| formula | symmetry | method | phonon entropy at 50 K [J/(mol K)] | phonon entropy at 100 K [J/(mol K)] | phonon entropy at 200 K [J/(mol K)] | phonon entropy at 298 K [J/(mol K)] | phonon entropy at 600 K [J/(mol K)] | phonon entropy at 1000 K [J/(mol K)] |
|---|---|---|---|---|---|---|---|---|
| Nd2Tc2O7 (neodymium technetium oxide) | Fd-3m | DFT-r2SCAN | 16 | 57 | 147 | 226 | 393 | 527 |
| Ca3Mg2Cu2As4 (calcium magnesium copper arsenide) | P-3m1 | DFT-r2SCAN | 31 | 116 | 261 | 361 | 546 | 684 |
| Ga4As3N | P-43m | DFT-r2SCAN | 21.6 | 72.8 | 164.8 | 232.8 | 364.8 | 464.8 |
| MgCdTe2 (magnesium cadmium telluride) | Amm2 | r2SCAN+rVV10 | 36.0 | 78.0 | 136.0 | 173.2 | 241.6 | 292.0 |
| Cu3Au-type PdCu3 | - | DFT-r2SCAN | 10.8 | 42.4 | 96.8 | 133.2 | 201.2 | 251.6 |
| NbN2F5 | Imm2 | r2SCAN+rVV10 | 40.0 | 96.8 | 183.2 | 244.0 | 364.8 | 460.0 |
| PtBe5 intermetallic | F-43m | DFT-r2SCAN | 3.6 | 15.6 | 48.6 | 82.8 | 166.2 | 237.6 |
| CrBe12 intermetallic | I4/mmm | DFT-r2SCAN | 1 | 12 | 66 | 134 | 308 | 462 |
| SnNb3S6 (tin niobium sulfide) | P63/mcm | DFT-r2SCAN | 23 | 73 | 178 | 260 | 423 | 547 |
| RbMg4Sb3 | P4/mmm | r2SCAN+rVV10 | 50.4 | 124.0 | 234.4 | 308.0 | 443.2 | 544.0 |
| ErAu3Al7 intermetallic | R-3c | DFT-r2SCAN | 34 | 109 | 241 | 337 | 518 | 657 |
| In2(HPO3)3 | P63/m | DFT-r2SCAN | 32 | 90 | 199 | 287 | 495 | 680 |